Compound & Space group & Functional & Result \\
\hline
Mg3ZnTe4 & P6_3mc, No. 186 & PET-MAD-S 1.6 (machine-learned potential) & cell volume V (16 atoms) 518.6 Å³ \\
Mn3GaC & Pm-3m, No. 221 & r2SCAN meta-GGA & cell volume V 63.20 Å³; number of formula units Z 1 \\
CdSnSi2O7 & C2 & MACE-MPA-0 (machine-learned potential) & cell volume V 272.0 Å³; number of formula units Z 2 \\
C30H22N8O2 & P-1, No. 2 & r2SCAN+rVV10 & cell volume V (62 atoms) 587.8 Å³ \\
Li2PbS2Se & Cmc21 & HSE06 hybrid DFT & cell volume V 580.7 Å³; number of formula units Z 4 \\
B2 YbZn & Pm-3m & r2SCAN meta-GGA & cell volume V 44.54 Å³; number of formula units Z 1 \\
M-type hexaferrite BaFe12O19 & - & B3LYP & cell volume V 714.2 Å³; number of formula units Z 2; volume per atom 11.16 Å³ \\
LiN3 & C2/m, No. 12 & optB88-vdW & cell volume V (8 atoms) 85.76 Å³ \\
(NF3)(BrF5) & Cm, No. 8 & r2SCAN+D4 & cell volume V 293.4 Å³; number of formula units Z 2; volume per atom 14.67 Å³ \\
Y6C2O2N & C2/m, No. 12 & r2SCAN meta-GGA & cell volume V (22 atoms) 368.1 Å³ \\
KCu3S2 & C2/m, No. 12 & r2SCAN meta-GGA & cell volume V (24 atoms) 427.9 Å³; volume per atom 17.83 Å³ \\
Na2TaNbO6 & P4/m, No. 83 & DFT (PBEsol) & cell volume V (10 atoms) 118.9 Å³ \\
YIrBi & P-62m, No. 189 & r2SCAN meta-GGA & cell volume V 201.6 Å³; number of atoms in the cell 9 \\
stannite Cu2HgGeS4 & - & r2SCAN meta-GGA & cell volume V (Z = 2) 318.2 Å³ \\
EuAgP & P6_3/mmc, No. 194 & r2SCAN meta-GGA & cell volume V 132.7 Å³; number of atoms in the cell 6 \\
NaCl-type KI & - & r2SCAN+rVV10 & cell volume V 343.8 Å³; number of atoms in the cell 8; volume per atom 42.98 Å³ \\
Bi2NbBr2 & Immm, No. 71 & DFT (PBE) & cell volume V 741.8 Å³; number of atoms in the cell 20 \\
Mo3WC4 & Cm, No. 8 & PET-OMat-S (machine-learned potential) & cell volume V (16 atoms) 181.8 Å³ \\
Mg4Pd3Zn & R-3m, No. 166 & r2SCAN meta-GGA & cell volume V (hexagonal axes) 385.3 Å³; number of formula units Z 3; volume per atom 16.05 Å³ \\
RbNiSe2 & I-4m2, No. 119 & PET-OMat-S (machine-learned potential) & cell volume V (8 atoms) 206.0 Å³ \\
ZnSnAs2 & R3m & OFR2 & cell volume V (hexagonal axes) 298.0 Å³; number of formula units Z 3; volume per atom 24.84 Å³ \\
La2In3N5 & Cmc2_1, No. 36 & r2SCAN meta-GGA & cell volume V (40 atoms) 707.6 Å³ \\
MgHf2Ti & P4/mmm, No. 123 & HISS+SOC & cell volume V 85.60 Å³; number of formula units Z 1 \\
SrNi4P2 & P4_2/mnm, No. 136 & DFT (PBEsol) & cell volume V 184.6 Å³; number of formula units Z 2; volume per atom 13.19 Å³ \\